BaGaSiH (P3m1) by r²SCAN → effective mass of electrons 0.36 m0
manganese silicon telluride (P-31c) by r2SCAN+rVV10 shifted to the HSE06 gap → calculated E_onset − Eg 0.72 eV, direct absorption edge (α = 10 μm⁻¹) 2.32 eV, absorption coefficient at 589 nm from direct transitions 4.5 per μm, ideal solar cell efficiency η (thickness L = 0.5 μm, direct absorption) 14.8 %
BaCrF4 (I4/mcm) by r2SCAN+U → Js 0.46 T
LaNiO6Br (P312), spins parallel by LDA (remark: doubtful: this method may have relaxed the cell to another structure than the given one) → magnetization M 0.00 Bohr magnetons per atom
Mg2Al4Si5O18 (Cccm) by r²SCAN → magnesium phonon band centre 315 cm-1, aluminum phonon band centre 488 cm-1, silicon phonon band centre 608 cm-1, oxygen phonon band centre 523 cm-1
AcScMoO6 (P312) by r²SCAN → nearest-neighbour Mo–O distance 1.92 Å, nearest-neighbour Sc–O distance 2.08 Å, nearest-neighbour Ac–O distance 2.54 Å
TaMoB (Cmcm) by r²SCAN → second-order elastic constant C11 508 GPa, second-order elastic constant C12 165 GPa, second-order elastic constant C13 168 GPa, second-order elastic constant C22 549 GPa, second-order elastic constant C23 160 GPa, second-order elastic constant C33 536 GPa
LaCo5Zn7 (Imm2) by r²SCAN → EFG tensor eigenvalue Vzz for La 9.60 ×10²¹ V/m², electric field gradient asymmetry η at the lanthanum nucleus 0.38, unsigned quadrupole coupling constant (QCC) of La 47.8 MHz, highest nuclear quadrupole resonance frequency of lanthanum 10.1 MHz
monoclinic HfO2 (P21/c), Sr on Hf's site next to W on Hf's site by r²SCAN → metastable (+/0) thermodynamic transition level above the valence band edge 0.10 eV
LiNpO2(PO4) (P-1) by r2SCAN+U → n(O 2p) per atom summed over filled states 4.7, O 2p-band center vs. VBM (occupied states) -2.63 eV
IrRh (P-6m2) by r2SCAN+rVV10 → mean atomic volume 14.0 Å³ per atom
ZB indium phosphide, Sn_In-Mg_In associate by HSE06 → net spin moment at charge 0 0 μB
CuAlSe2 (R3m) by r²SCAN → solar absorptance of an opaque sample 76 %, luminous transmittance T_lum for a 10 nm thin film 67 %, hyperbolic spectral bandwidth Δ(ħω) 0.00 eV, avg. Im ε_inter for λ from 800 to 2500 nm 0.70
Rb2ZnO2 (Ibam) by GGA-PBEsol → E_f -1.30 eV atom⁻¹
Cu2NiO4 (C2/c) by r2SCAN+U → maximum phonon frequency 699 cm-1, frequency of the highest longitudinal optical (LO) mode at the Γ point 699 cm-1, phonon band centre 375 cm-1, Debye temperature from the mean phonon frequency 719 K, widest gap in the phonon density of states 0 cm-1, zero-point energy 69.7 meV atom⁻¹
β-Ga2O3 (C2/m), Hf on Ga's site next to Sn on Ga's site by r²SCAN (remark: at or just beyond a band edge in HSE06) → (2+/0) thermodynamic transition level above the valence band edge 3.43 eV
Ag3FeBr2F6 (C2) by HSE06 → calculated single-spin-channel band gap 4.17 eV
Li9Al4Sn5 (P-3m1) by r²SCAN → interband part of Im ε(ω) at a photon energy of 0.5 eV 52, interband part of Im ε(ω) at a photon energy of 0.75 eV 39, interband part of Im ε(ω) at a photon energy of 1 eV 33, interband part of Im ε(ω) at a photon energy of 1.25 eV 27, interband part of Im ε(ω) at a photon energy of 1.5 eV 24, interband part of Im ε(ω) at a photon energy of 2 eV 24
L12 MnPt3 (Pm-3m), (110) surface, ending in half a plane of MnPt over 2 Pt by r²SCAN → outward relaxation of surface Mn atoms relative to the slab center -0.12 Å, outward relaxation of surface Pt atoms relative to the slab center -0.19 Å
SrNiPdAl5 (Imm2) by r²SCAN (remark: metallic, and in good metals electrons carry most of the heat) → B/G ratio 1.54, vl 5.90 km s⁻¹, transverse sound velocity 3.48 km s⁻¹, Debye sound velocity vD 3.85 km s⁻¹, Debye temperature θD 436 K, minimum phonon thermal conductivity 1.0 W/m·K
YPt3Si2 (C2/m) by r²SCAN → E_f -1.11 eV atom⁻¹
PbCdF4 (P4/mmm), under 15 GPa by HSE06+BSE → binding energy Eb of the lowest-energy direct exciton 0.539 eV, energy of the first bright exciton 4.790 eV, refractive index at 589 nm including excitonic effects 1.905
SrInAsO (P63mc), electrons in the conduction band by HSE06 + spin-orbit coupling → Seebeck coefficient at 600 K and a carrier concentration of 1e+18 cm⁻³ -350 uV/K, Seebeck coefficient at 600 K and a carrier concentration of 1e+19 cm⁻³ -168 uV/K, Seebeck coefficient at 600 K and a carrier concentration of 1e+20 cm⁻³ -61 uV/K
BaMgIn2Sn (Imm2) by r²SCAN → ωp 2.59 eV, √⟨v_F²⟩ 5.46 ×10⁵ m/s, resistivity–mean free path product (ρλ) 43.2 ×10⁻¹⁶ Ω m², minimum unscreened plasma frequency 2.01 eV, maximum Drude plasma frequency 3.09 eV, electrical resistivity times electron mean free path (ρ·λ) for transport along the best axis 32.0 ×10⁻¹⁶ Ω m²
Zr2InN (R-3m), (10-11) surface, ending in half a plane of N over Zr by r²SCAN → surface energy per unit area 1.62 J/m2
Fe5Co (P2/m) by HSE06 → calculated band-gap energy 0.00 eV
Tl2CeSb2Se6 (C2/m) by r2SCAN+rVV10 → n(Sb 5s) per atom summed over filled states 1.9, Sb 5s-band center vs. VBM (occupied states) -7.99 eV, n(Sb 5p) per atom summed over filled states 2.4, n(Se 4p) per atom summed over filled states 4.5, Se 4p-band center vs. VBM (occupied states) -2.18 eV
HoPtSn (P-62m) by r²SCAN → EFG tensor eigenvalue Vzz for Sn 7.90 ×10²¹ V/m², electric field gradient asymmetry η at the tin nucleus 0.59
Ta2C(0001)/Y5Si3(10-10) interface, lattice match 2 by r2SCAN+rVV10 → ideal work of separation 3.88 J/m2, shortest nearest-neighbour distance across the interface 2.58 Å, work function difference (Ta2C minus Y5Si3) 0.707 eV
CrB (Cmcm) by rev-vdW-DF2 → E_f -0.52 eV atom⁻¹ [lab value: formation enthalpy = -75.4 kJ/mol (orthorhombic)]
LaCu3Al2 (P6/mmm) by r2SCAN+SOC → E_f -0.33 eV atom⁻¹
scheelite-type BaMoO4 (I41/a), interstitial Co by r2SCAN, against HSE06's band edges → donor level below the CBM 0.99 eV, acceptor level above the VBM 4.99 eV, ionisation energy of the defect's deepest level with respect to the closer band edge 2.46 eV